DFT results

formula; symmetry; system; method; remark; defect formation enthalpy with the Fermi energy at midgap [eV]
SnMgAsP; I212121; phosphorus vacancy defect, growth conditions most conducive to defect formation; r2SCAN+rVV10 with HSE06 band edges; -; 1.89
β-antimony tetroxide; -; antimony vacancy defect, 4e site at (0, 0.21, 0.25), most favorable growth conditions for the defect; r2SCAN with HSE06 band edges; -; 2.30
Ti3Ca2O8; C2/m; fluorine incorporated on the oxygen sublattice, Wyckoff position 8j (0.1, 0.22, 0.89), chemical potential limit giving the lowest defect formation energy; r2SCAN with HSE06 band edges; further charges may be stable; -1.29
Pb5Zr4TiO15; Cm; Ti vacancy, in the growth that favours it most; r2SCAN with HSE06 band edges; further charges may be stable; 0.04
alpha-platinum dioxide; P63mc; platinum vacancy defect, μi fixed by the host's decomposition phases; r2SCAN+rVV10 with HSE06 band edges; further charges may be stable; 3.60
YBiP2O8; I-4m2; oxygen vacancy defect, Wyckoff 8i, x = 0.32, y = 0, z = 0.1, growth conditions giving the defect its lowest formation energy; r2SCAN with HSE06 band edges; further charges may be stable; 1.95
Cd2HgSe2S; Cmc21; lithium incorporated on the mercury sublattice, growth conditions most conducive to defect formation; r2SCAN+rVV10 with HSE06 band edges; -; 0.32
yttrium scandate; Pnma; zirconium incorporated on the scandium sublattice, growth conditions most conducive to defect formation; r2SCAN with HSE06 band edges; further charges may be stable; -1.00
Al2CuAgSe4; I-42m; nitrogen incorporated on the selenium sublattice, growth conditions most conducive to defect formation; r2SCAN with HSE06 band edges; further charges may be stable; 1.89
low carnegieite (AlNaSiO4); -; aluminum on the sodium site, 4a site, fractional coordinates 0.02, 0.05, 0, growth limit where the defect forms most readily; r2SCAN with HSE06 band edges; further charges may be stable; 1.83
ordered GaAs0.875P0.125; F-43m; silicon incorporated on the gallium sublattice, 16e site at (0.13, 0.13, 0.13), most favorable growth conditions for the defect; r2SCAN with HSE06 band edges; -; 0.33